MgZr2As2 (P4/mbm) was studied in r2SCAN, where its zirconium 4d density of states at the Fermi energy per eV per zirconium atom equals 0.59, its arsenic 4s density of states at the Fermi energy per eV per arsenic atom equals 0.003 and its arsenic 4p density of states at the Fermi energy per eV per arsenic atom equals 0.043.
PtSn₃Sr (I4mm) was studied in r2SCAN, where its strontium 4d density of states at the Fermi energy per eV per strontium atom equals 0.19, its platinum 5d density of states at the Fermi energy per eV per platinum atom equals 0.21, its tin 5s density of states at the Fermi energy per eV per tin atom equals 0.056 and its tin 5p density of states at the Fermi energy per eV per tin atom equals 0.33.
H₄LuRu (Ama2) was studied in r2SCAN, where its lutetium 5d density of states at the Fermi energy per eV per lutetium atom equals 0.22, its lutetium 4f density of states at the Fermi energy per eV per lutetium atom equals 0.001, its ruthenium 4d density of states at the Fermi energy per eV per ruthenium atom equals 0.27 and its hydrogen 1s density of states at the Fermi energy per eV per hydrogen atom equals 0.017.
C₂N₃OZr₆ (C2/m) was studied in r2SCAN, where its zirconium 4d density of states at the Fermi energy per eV per zirconium atom equals 0.38, its carbon 2p density of states at the Fermi energy per eV per carbon atom equals 0.072, its oxygen 2p density of states at the Fermi energy per eV per oxygen atom equals 0.063 and its nitrogen 2p density of states at the Fermi energy per eV per nitrogen atom equals 0.076.
Within r2SCAN, Ag₂La₃Mg₉ (Immm) is found to have a lanthanum 5d density of states at the Fermi energy per eV per lanthanum atom of 1.71, a lanthanum 4f density of states at the Fermi energy per eV per lanthanum atom of 0.13 and a silver 4d density of states at the Fermi energy per eV per silver atom of 0.047.
Within r2SCAN, AgAu₂Cu (I4/mmm) is found to have a copper 3d density of states at the Fermi energy per eV per copper atom of 0.082, a silver 4d density of states at the Fermi energy per eV per silver atom of 0.042 and a gold 5d density of states at the Fermi energy per eV per gold atom of 0.085.
CFLa (C2/m) was studied in r2SCAN, where its lanthanum 5d density of states at the Fermi energy per eV per lanthanum atom equals 0.40, its lanthanum 4f density of states at the Fermi energy per eV per lanthanum atom equals 0.11, its carbon 2p density of states at the Fermi energy per eV per carbon atom equals 0.23 and its fluorine 2p density of states at the Fermi energy per eV per fluorine atom equals 0.018.
BSSe₂Y₄ (I-4m2) was studied in r2SCAN, where its yttrium 4d density of states at the Fermi energy per eV per yttrium atom equals 0.36, its boron 2p density of states at the Fermi energy per eV per boron atom equals 0.25, its selenium 4p density of states at the Fermi energy per eV per selenium atom equals 0.046 and its sulfur 3p density of states at the Fermi energy per eV per sulfur atom equals 0.036.
Bi₂MnTi₄ (I4/mcm) was studied in r2SCAN, where its titanium 3d density of states at the Fermi energy per eV per titanium atom equals 0.48, its manganese 3d density of states at the Fermi energy per eV per manganese atom equals 0.47, its bismuth 6s density of states at the Fermi energy per eV per bismuth atom equals 0.007 and its bismuth 6p density of states at the Fermi energy per eV per bismuth atom equals 0.072.
Within r2SCAN, Ca₃Pt₄Y₃ (Amm2) is found to have a calcium 3d density of states at the Fermi energy per eV per calcium atom of 0.42, an yttrium 4d density of states at the Fermi energy per eV per yttrium atom of 0.84 and a platinum 5d density of states at the Fermi energy per eV per platinum atom of 0.12.
Within r2SCAN, As₃Ga₄N (P-43m) is found to have a gallium 4s density of states at the Fermi energy per eV per gallium atom of 0.006, a gallium 4p density of states at the Fermi energy per eV per gallium atom of 0.014, an arsenic 4s density of states at the Fermi energy per eV per arsenic atom of 0.00, an arsenic 4p density of states at the Fermi energy per eV per arsenic atom of 0.084 and a nitrogen 2p density of states at the Fermi energy per eV per nitrogen atom of 0.037.
Within r2SCAN+rVV10, HfPu₃Rb₄S₈ (R-3m) is found to have a plutonium 6d density of states at the Fermi energy per eV per plutonium atom of 0.32, a plutonium 5f density of states at the Fermi energy per eV per plutonium atom of 2.12, a hafnium 5d density of states at the Fermi energy per eV per hafnium atom of 0.48 and a sulfur 3p density of states at the Fermi energy per eV per sulfur atom of 0.036.
Within r2SCAN+rVV10, SrPt2Bi2 (P4/nmm) is found to have a strontium 4d density of states at the Fermi energy per eV per strontium atom of 0.41, a platinum 5d density of states at the Fermi energy per eV per platinum atom of 0.36, a bismuth 6s density of states at the Fermi energy per eV per bismuth atom of 0.062 and a bismuth 6p density of states at the Fermi energy per eV per bismuth atom of 0.49.
Within r2SCAN, C15b AuBe₅ is found to have a gold 5d density of states at the Fermi energy per eV per gold atom of 0.13.
LaNiCuGa5 (Imm2) was studied in r2SCAN, where its lanthanum 5d density of states at the Fermi energy per eV per lanthanum atom equals 0.60, its lanthanum 4f density of states at the Fermi energy per eV per lanthanum atom equals 0.13, its nickel 3d density of states at the Fermi energy per eV per nickel atom equals 0.43, its copper 3d density of states at the Fermi energy per eV per copper atom equals 0.14, its gallium 4s density of states at the Fermi energy per eV per gallium atom equals 0.071 and its gallium 4p density of states at the Fermi energy per eV per gallium atom equals 0.24.
Within r2SCAN, Fe₁₄GaIr (Cmmm) is found to have an iron 3d density of states at the Fermi energy per eV per iron atom of 0.46, an iridium 5d density of states at the Fermi energy per eV per iridium atom of 0.33, a gallium 4s density of states at the Fermi energy per eV per gallium atom of 0.078 and a gallium 4p density of states at the Fermi energy per eV per gallium atom of 0.19.
Gd₄IrMg (F-43m) was studied in r2SCAN, where its gadolinium 5d density of states at the Fermi energy per eV per gadolinium atom equals 0.70, its gadolinium 4f density of states at the Fermi energy per eV per gadolinium atom equals 0.022 and its iridium 5d density of states at the Fermi energy per eV per iridium atom equals 0.14.
HfPdAgAl (F-43m) was studied in r2SCAN, where its hafnium 5d density of states at the Fermi energy per eV per hafnium atom equals 0.75, its palladium 4d density of states at the Fermi energy per eV per palladium atom equals 0.19, its silver 4d density of states at the Fermi energy per eV per silver atom equals 0.084 and its aluminum 3p density of states at the Fermi energy per eV per aluminum atom equals 0.27.
Within r2SCAN, Al₆Ga₂La (P4/mmm) is found to have a lanthanum 5d density of states at the Fermi energy per eV per lanthanum atom of 0.88, a lanthanum 4f density of states at the Fermi energy per eV per lanthanum atom of 0.11, a gallium 4s density of states at the Fermi energy per eV per gallium atom of 0.033, a gallium 4p density of states at the Fermi energy per eV per gallium atom of 0.28 and an aluminum 3p density of states at the Fermi energy per eV per aluminum atom of 0.26.
Within r2SCAN, Co₆Ga₅Ta (Cmmm) is found to have a tantalum 5d density of states at the Fermi energy per eV per tantalum atom of 0.35, a cobalt 3d density of states at the Fermi energy per eV per cobalt atom of 0.39, a gallium 4s density of states at the Fermi energy per eV per gallium atom of 0.021 and a gallium 4p density of states at the Fermi energy per eV per gallium atom of 0.13.
Co₄Ga₈Y (I4/mmm) was studied in r2SCAN, where its yttrium 4d density of states at the Fermi energy per eV per yttrium atom equals 0.44, its cobalt 3d density of states at the Fermi energy per eV per cobalt atom equals 0.91, its gallium 4s density of states at the Fermi energy per eV per gallium atom equals 0.033 and its gallium 4p density of states at the Fermi energy per eV per gallium atom equals 0.17.
GaLa₄Pd₁₂ (Im-3m) was studied in r2SCAN, where its lanthanum 5d density of states at the Fermi energy per eV per lanthanum atom equals 0.18, its lanthanum 4f density of states at the Fermi energy per eV per lanthanum atom equals 0.038, its palladium 4d density of states at the Fermi energy per eV per palladium atom equals 0.094, its gallium 4s density of states at the Fermi energy per eV per gallium atom equals 0.028 and its gallium 4p density of states at the Fermi energy per eV per gallium atom equals 0.86.
Within r2SCAN, AlCTi₃ (Pm-3m) is found to have a titanium 3d density of states at the Fermi energy per eV per titanium atom of 0.82, an aluminum 3p density of states at the Fermi energy per eV per aluminum atom of 0.028 and a carbon 2p density of states at the Fermi energy per eV per carbon atom of 0.030.
Within r2SCAN, Au₂BaZn₄ (Pnma) is found to have a barium 5d density of states at the Fermi energy per eV per barium atom of 0.72, a gold 5d density of states at the Fermi energy per eV per gold atom of 0.052 and a zinc 3d density of states at the Fermi energy per eV per zinc atom of 0.005.
Within r2SCAN, Al₅GaTi₆ (P2/m) is found to have a titanium 3d density of states at the Fermi energy per eV per titanium atom of 0.92, a gallium 4s density of states at the Fermi energy per eV per gallium atom of 0.010, a gallium 4p density of states at the Fermi energy per eV per gallium atom of 0.16 and an aluminum 3p density of states at the Fermi energy per eV per aluminum atom of 0.16.
Au₂GeMg₄ (R-3m) was studied in r2SCAN, where its gold 5d density of states at the Fermi energy per eV per gold atom equals 0.029, its germanium 4s density of states at the Fermi energy per eV per germanium atom equals 0.052 and its germanium 4p density of states at the Fermi energy per eV per germanium atom equals 0.27.
IrNiV₆ (Pm-3) was studied in r2SCAN, where its vanadium 3d density of states at the Fermi energy per eV per vanadium atom equals 0.97, its nickel 3d density of states at the Fermi energy per eV per nickel atom equals 1.02 and its iridium 5d density of states at the Fermi energy per eV per iridium atom equals 0.18.
Within r2SCAN, Fe₆Si₅V (Immm) is found to have a vanadium 3d density of states at the Fermi energy per eV per vanadium atom of 0.23, an iron 3d density of states at the Fermi energy per eV per iron atom of 0.20 and a silicon 3p density of states at the Fermi energy per eV per silicon atom of 0.027.
Na3AuIn2 (Fd-3m) was studied in r2SCAN, where its gold 5d density of states at the Fermi energy per eV per gold atom equals 0.091, its indium 5s density of states at the Fermi energy per eV per indium atom equals 0.15 and its indium 5p density of states at the Fermi energy per eV per indium atom equals 0.70.
GaMo₂Nb₆ (P-3m1) was studied in r2SCAN, where its niobium 4d density of states at the Fermi energy per eV per niobium atom equals 0.59, its molybdenum 4d density of states at the Fermi energy per eV per molybdenum atom equals 0.35, its gallium 4s density of states at the Fermi energy per eV per gallium atom equals 0.060 and its gallium 4p density of states at the Fermi energy per eV per gallium atom equals 0.28.
BaZr2F11 (Ibam) was studied in r2SCAN, where its barium 5d density of states at the Fermi energy per eV per barium atom equals 0.024, its zirconium 4d density of states at the Fermi energy per eV per zirconium atom equals 0.006 and its fluorine 2p density of states at the Fermi energy per eV per fluorine atom equals 0.95.
Within r2SCAN, Sr3In2Ge2 (Immm) is found to have a strontium 4d density of states at the Fermi energy per eV per strontium atom of 0.31, an indium 5s density of states at the Fermi energy per eV per indium atom of 0.033, an indium 5p density of states at the Fermi energy per eV per indium atom of 0.22, a germanium 4s density of states at the Fermi energy per eV per germanium atom of 0.002 and a germanium 4p density of states at the Fermi energy per eV per germanium atom of 0.16.